Simulation summary

| Formula | Symmetry | Functional | Result |
|---|---|---|---|
| C19H14O2 | P-1, no. 2 | r2SCAN+rVV10 | n(C 2p) per atom summed over filled states 2.8; C 2p-band center vs. VBM (occupied states) -4.69 eV; n(H 1s) per atom summed over filled states 0.7; H 1s-band center vs. VBM (occupied states) -5.75 eV; n(O 2p) per atom summed over filled states 4.5; O 2p-band center vs. VBM (occupied states) -4.71 eV |
| BaB2C2 | I4/mcm, no. 140 | DFT (r2SCAN) | n(Ba 5p) per atom summed over filled states 5.9; Ba 5p-band center vs. VBM (occupied states) -12.79 eV; n(B 2p) per atom summed over filled states 2.3; n(C 2p) per atom summed over filled states 3.6; C 2p-band center vs. VBM (occupied states) -3.21 eV |
| La3P2Te | P-3m1, no. 164 | r2SCAN+rVV10 | n(La 5d) per atom summed over filled states 2.0; n(La 4f) per atom summed over filled states 0.2; E_F-referenced center of mass of the occupied La 4f partial DOS -2.31 eV; n(P 3p) per atom summed over filled states 3.8; E_F-referenced center of mass of the occupied P 3p partial DOS -2.48 eV; n(Te 5s) per atom summed over filled states 1.6 |
| Hf2WNi | P4/mmm, no. 123 | DFT (r2SCAN) | n(Hf 5d) per atom summed over filled states 3.1; E_F-referenced center of mass of the occupied Hf 5d partial DOS -2.26 eV; n(W 5d) per atom summed over filled states 5.1; E_F-referenced center of mass of the occupied W 5d partial DOS -1.78 eV; n(Ni 3d) per atom summed over filled states 8.8; E_F-referenced center of mass of the occupied Ni 3d partial DOS -2.20 eV |
| Co2Ni5Pd2 | C2/m, no. 12 | DFT (r2SCAN) | n(Co 3d) per atom summed over filled states 7.7; E_F-referenced center of mass of the occupied Co 3d partial DOS -2.91 eV; n(Ni 3d) per atom summed over filled states 8.8; E_F-referenced center of mass of the occupied Ni 3d partial DOS -2.19 eV; n(Pd 4d) per atom summed over filled states 9.3; E_F-referenced center of mass of the occupied Pd 4d partial DOS -3.73 eV |
| HoPt2 | Fd-3m, no. 227 | DFT (r2SCAN) | n(Ho 5d) per atom summed over filled states 2.1; E_F-referenced center of mass of the occupied Ho 5d partial DOS -3.22 eV; n(Pt 5d) per atom summed over filled states 8.9; E_F-referenced center of mass of the occupied Pt 5d partial DOS -3.71 eV |
| Zr2Pt2InBi | I-42d | DFT (r2SCAN) | n(In 5p) per atom summed over filled states 2.5; In 5p-band center vs. VBM (occupied states) -2.19 eV; n(Bi 6s) per atom summed over filled states 1.7; Bi 6s-band center vs. VBM (occupied states) -11.59 eV; n(Bi 6p) per atom summed over filled states 3.6; Bi 6p-band center vs. VBM (occupied states) -3.34 eV |
| CoPd9Zn2 | P4/mmm, no. 123 | DFT (r2SCAN) | n(Co 3d) per atom summed over filled states 7.5; E_F-referenced center of mass of the occupied Co 3d partial DOS -2.79 eV; n(Pd 4d) per atom summed over filled states 9.4; E_F-referenced center of mass of the occupied Pd 4d partial DOS -2.69 eV; n(Zn 3d) per atom summed over filled states 10; E_F-referenced center of mass of the occupied Zn 3d partial DOS -6.98 eV |